Simulation summary

r²SCAN+rVV10 with HSE06 band edges gives the Si(100)/SrTiO3(100) heterojunction a barrier height for holes going from Si to SrTiO3 of 2.42 eV and a barrier height for electrons going from SrTiO3 to Si of 0.204 eV. Experiment gives the interface of Si with SrTiO3 a valence band offset of 2.65 eV (Si's edge is the higher, film, depends on oxygen content, XPS) and a conduction band offset of 0 eV (in size, photoemission).
r²SCAN+rVV10 with HSE06 band edges gives the cubic ZnS(111)B/BaO2H2(001) heterojunction, fit 2 a barrier height for holes going from ZnS to BaO2H2 of 1.68 eV and a barrier height for electrons going from BaO2H2 to ZnS of -1.39 eV.
r²SCAN+rVV10 with HSE06 band edges predicts that the NaN3(01-12)/CuInSe2(103) heterojunction has a barrier height for holes going from NaN3 to CuInSe2 of -2.00 eV and a barrier height for electrons going from CuInSe2 to NaN3 of 2.49 eV.
r²SCAN+rVV10 with HSE06 band edges predicts that the CdCN2(11-20)/hexagonal MoS2(0001) heterojunction has a barrier height for holes going from CdCN2 to MoS2 of 0.41 eV and a barrier height for electrons going from MoS2 to CdCN2 of 2.56 eV.
r²SCAN+rVV10 with dielectric-dependent hybrid r²SCAN band edges gives the CuCl(110)/Ga2AsP(100) [zincblende (110)] heterojunction (remark: this method missed its lab check) a barrier height for holes going from CuCl to Ga2AsP of -0.81 eV and a barrier height for electrons going from Ga2AsP to CuCl of 0.39 eV.
r²SCAN+rVV10 with HSE06 band edges predicts that the Ca3SnO(110)/CaF2(110) heterojunction has a barrier height for holes going from Ca3SnO to CaF2 of 8.40 eV and a barrier height for electrons going from CaF2 to Ca3SnO of -0.85 eV.
r²SCAN+rVV10 with HSE06 band edges gives the NaNO3(0001)/Tm2O2S(0001) heterojunction (remark: 4f levels left out) a barrier height for holes going from NaNO3 to Tm2O2S of -2.05 eV and a barrier height for electrons going from Tm2O2S to NaNO3 of -1.05 eV.
r²SCAN+rVV10 with HSE06 band edges predicts that the Ca2SnO4(010)/Si(111) heterojunction has a barrier height for holes going from Ca2SnO4 to Si of -2.63 eV and a barrier height for electrons going from Si to Ca2SnO4 of 0.725 eV.
r²SCAN+rVV10 with HSE06 band edges predicts that Fm-3m BaF2(111) on P4/nmm SnO(001) has a barrier height for holes going from BaF2 to SnO of -4.46 eV and a barrier height for electrons going from SnO to BaF2 of 4.14 eV.
r²SCAN+rVV10 with HSE06 band edges predicts that the Ba3In2O6(001)/Ba2In2O5(100) heterojunction has a barrier height for holes going from Ba3In2O6 to Ba2In2O5 of -0.0421 eV and a barrier height for electrons going from Ba2In2O5 to Ba3In2O6 of -0.106 eV.
r²SCAN+rVV10 with HSE06 band edges gives the AlAs(110)/HfSe2(0001) heterojunction a barrier height for holes going from AlAs to HfSe2 of 0.09 eV and a barrier height for electrons going from HfSe2 to AlAs of 1.07 eV.
r²SCAN+rVV10 with HSE06 band edges gives F-43m BN(110) on P-4m2 AlGaAs2(100) [zincblende (110)], fit 2 a barrier height for holes going from BN to AlGaAs2 of -2.38 eV and a barrier height for electrons going from AlGaAs2 to BN of 1.66 eV.
r²SCAN+rVV10 with HSE06 band edges predicts that the DyCl3(001)/YScO3(001) heterojunction (remark: 4f levels left out) has a barrier height for holes going from DyCl3 to YScO3 of 0.37 eV and a barrier height for electrons going from YScO3 to DyCl3 of -1.15 eV.
r²SCAN+rVV10 with HSE06 band edges gives the InGaZnO4(11-20)/TlBiS2(01-12) heterojunction a barrier height for holes going from InGaZnO4 to TlBiS2 of -1.94 eV.
r²SCAN+rVV10 with HSE06 band edges gives the SiC(110) [F-43m]/BiAlO3(11-20) heterojunction a barrier height for holes going from SiC to BiAlO3 of 1.87 eV.
r²SCAN+rVV10 with HSE06 band edges gives the KLaO2(10-14)/TaRuSb(110) heterojunction a barrier height for holes going from KLaO2 to TaRuSb of -2.22 eV and a barrier height for electrons going from TaRuSb to KLaO2 of 1.66 eV.